Task: estimate the r2SCAN+rVV10 result for Gd2SnO4 in P21/c.
Answer: theoretical density 7.48 g/cm3, energy above the lowest-energy combination of other phases 131 meV atom⁻¹ and E_coh 6.37 eV per atom